At the r2SCAN + SOC level, C12H10Br2O6 [P21/c, #14] shows a valence spin splitting of 0.00 meV, a valence spin splitting coefficient α of 0.00 eV Å, a conduction spin splitting of 0.00 meV and a conduction spin splitting coefficient α of 0.00 eV Å. At the r2SCAN + SOC level, ordered Rb2AuI0.5Cl0.5 [P2/m, #10] shows a valence spin splitting of 0.00 meV, a valence spin splitting coefficient α of 0.00 eV Å, a conduction spin splitting of 0.00 meV and a conduction spin splitting coefficient α of 0.00 eV Å. According to r2SCAN + SOC, Hg2Mo2O7 [P2/c, #13] has a valence spin splitting of 0.00 meV, a valence spin splitting coefficient α of 0.00 eV Å, a conduction spin splitting of 0.00 meV and a conduction spin splitting coefficient α of 0.00 eV Å. According to r2SCAN + SOC, Ba2InSbSe5 [Cmc21] has a valence spin splitting of 15 meV, a conduction spin splitting of 0.00 meV and a conduction spin splitting coefficient α of 0.17 eV Å. According to r2SCAN + SOC, BiScBr6 [C2, #5] has a valence spin splitting of 82 meV and a conduction spin splitting of 140 meV. At the r2SCAN + SOC level, K2CaP4O12 [I-4, #82] shows a valence spin splitting of 10 meV and a conduction spin splitting of 0.00 meV. According to r2SCAN + SOC, C18H42B20 [P-1, #2] has a valence spin splitting of 0.00 meV, a valence spin splitting coefficient α of 0.00 eV Å, a conduction spin splitting of 0.00 meV and a conduction spin splitting coefficient α of 0.00 eV Å. According to r2SCAN + SOC, Ca2Ta2O7 [P21] has a valence spin splitting of 0.00 meV, a conduction spin splitting of 0.00 meV and a conduction spin splitting coefficient α of 0.13 eV Å. At the r2SCAN + SOC level, CsCuSc2S4 [Cmcm, #63] shows a valence spin splitting of 0.00 meV, a valence spin splitting coefficient α of 0.00 eV Å, a conduction spin splitting of 0.00 meV and a conduction spin splitting coefficient α of 0.00 eV Å. According to r2SCAN + SOC, Na2ClF [P4/nmm, #129] has a valence spin splitting of 0.00 meV, a valence spin splitting coefficient α of 0.00 eV Å, a conduction spin splitting of 0.00 meV and a conduction spin splitting coefficient α of 0.00 eV Å. According to r2SCAN + SOC, Na3ScAs2Se6 [C2/m, #12] has a valence spin splitting of 0.00 meV, a valence spin splitting coefficient α of 0.00 eV Å, a conduction spin splitting of 0.00 meV and a conduction spin splitting coefficient α of 0.00 eV Å. At the r2SCAN + SOC level, Rb14Ba2O9 [P-3] shows a valence spin splitting of 0.00 meV, a valence spin splitting coefficient α of 0.00 eV Å, a conduction spin splitting of 0.00 meV and a conduction spin splitting coefficient α of 0.00 eV Å.